Computed values

NiSnP (F-43m) by PBEsol (remark: without LO-TO splitting) -> maximum zone-center phonon frequency (no LO-TO splitting) 193 1/cm
BeZn<sub>4</sub>Te<sub>5</sub> (R3m) by r2SCAN+D3(BJ)-ATM -> harmonic average of the effective mass of holes over crystal directions 0.262 mₑ
CaCd<sub>2</sub>Sb<sub>2</sub>(0001) on top of cubic ZrO<sub>2</sub>(111) by r2SCAN+rVV10 -> ideal work of separation (W<sub>sep</sub>) 0.45 J/m2, shortest nearest-neighbor distance across the interface 2.45 Å, interfacial dipole shift 0.57 eV
Ta2ZnAl (Amm2) by r²SCAN -> cell length a 4.102 Å, cell length b 2.987 Å, cell length c 10.58 Å, crystal density 11.64 g cm⁻³, average nearest-neighbor distance 2.622 Å, average distance from Zn to its 11 nearest neighbors 2.788 Å
BaYGa (Cmcm) by r2SCAN+rVV10 -> theoretical E<sub>g</sub> (1L) 0.00 eV
MnCrVO<sub>4</sub> (Imma) by r2SCAN+U -> formation energy -2.37 eV/atom
Na<sub>4</sub>Lu(CO<sub>3</sub>)<sub>3</sub>F (Cc) by HSE06 -> theoretical E<sub>gap</sub> 6.59 eV
La<sub>2</sub>PtZn (P2<sub>1</sub>/m) by r²SCAN -> elastic constant C<sub>11</sub> 75.3 GPa, elastic constant C<sub>12</sub> 49.9 GPa, elastic constant C<sub>13</sub> 52.3 GPa, elastic constant C<sub>22</sub> 85.5 GPa, elastic constant C<sub>23</sub> 52.8 GPa, elastic constant C<sub>33</sub> 72.8 GPa
BaI<sub>2</sub>·2H<sub>2</sub>O (C2/c) by r²SCAN (remark: without LO-TO splitting) -> maximum zone-center phonon frequency (no LO-TO splitting) 3561 1/cm
Mn<sub>6</sub>Ga<sub>2</sub>Ge (C2/m) by r²SCAN (remark: the magnetic order is undecided) -> total magnetic moment per atom 0.00 μ_B/atom
Sn<sub>4</sub>S<sub>3</sub>Se<sub>4</sub>Te (Pm), point defect Va<sub>S</sub><sup>0</sup> (site 1 of 3), 24-site supercell, all Δμ = 0 relative to the elemental phases by HSE06+D3(BJ) (remark: doubtful: it includes the strain energy of another functional's geometry) -> formation energy E<sub>f</sub> 1.84 eV
Ba<sub>4</sub>SrAu<sub>4</sub> (C2/m) by r²SCAN -> bulk modulus B<sub>0</sub> 23 GPa
CdZn<sub>3</sub>SeTe<sub>3</sub> (Amm2), biaxial ε<sub>∥</sub> = +0.5%, (010) plane by LDA -> theoretical smallest valence-to-conduction band gap at the same k-point 0.791 eV
Nb<sub>2</sub>AuC (R-3m) by MACE-MPA-0 (machine-learned potential) -> bulk modulus B<sub>0</sub> 134 GPa
Ba2Cu2P2Te2O13 (C2/c) by r2SCAN+U -> total magnetic moment per atom 0.00 μ_B/atom
Ru<sub>2</sub>AlGe (Pmma) by r²SCAN -> V<sub>zz</sub>(Al) 0.49 ×10²¹ V/m², electric field gradient asymmetry η at the aluminum nucleus 0.33, magnitude of the Al quadrupole coupling constant 1.75 MHz, maximum aluminum nuclear quadrupole resonance (NQR) frequency 0.513 MHz, V<sub>zz</sub>(Ge) -1.72 ×10²¹ V/m², electric field gradient asymmetry η at the germanium nucleus 0.15
LuBiO4 (I41/a) by r²SCAN (remark: has imaginary modes) -> clamped-ion dielectric permittivity ε(∞) 6.07, refractive index 2.46, birefringence δ 0.142, reflectivity below the band gap 0.179, electronic contribution to the polarizability 11.4 Å³ per formula unit, maximum polar-mode LO frequency ω<sub>LO</sub> 633 1/cm
NaErO<sub>2</sub> (C2/c) by r²SCAN -> B/G 1.54, longitudinal wave velocity 5.39 km/s, transverse sound velocity 3.18 km/s, average sound velocity 3.52 km/s, Debye temp. 444 K, minimum lattice thermal conductivity 1.2 W/m·K
Y2TeSe2 (Immm), (010) surface by r2SCAN+rVV10 -> specific surface energy 0.51 J/m2
wurtzite aluminium nitride (P6<sub>3</sub>mc), Sc<sub>Al</sub>–C<sub>N</sub> complex by PBE0 -> (3+/0) transition level above the valence band 0.87 eV, (0/1-) acceptor level above the valence band 2.55 eV
TmCuW<sub>2</sub>O<sub>8</sub> (P2/c), T = 300 K by r²SCAN -> median mean free path of heat carriers 4.6 nm, κ-weighted median phonon speed 1.9 km/s, median τ of heat-carrying phonons 2.9 ps
Au(111) on La2SiO5(−101) (X1 oxyorthosilicate structure) by r2SCAN+rVV10 (remark: this method failed a lab check: a work of adhesion's change between two substrates) -> separation work 0.72 J/m2, effective work of adhesion min(W<sub>sep</sub>, 2γ_metal) 0.72 J/m2, Young–Dupré contact angle 115 deg
SrLa<sub>2</sub>InN (P2/m), point defect Fe<sub>In</sub>, site fraction 1/6 by PBEsol -> electronic density of states near the Fermi level (within about 0.4 eV) 0.537 states/eV per atom
4H-SiC–a-Sn<sub>0.6</sub>Hf<sub>0.4</sub>O<sub>2</sub> interface by r2SCAN with hybrid band edges (remark: a learned potential made the glass; this method failed a lab check: barrier for electrons) -> electron barrier from 4H-SiC into Sn<sub>0.6</sub>Hf<sub>0.4</sub>O<sub>2</sub> -1.071 eV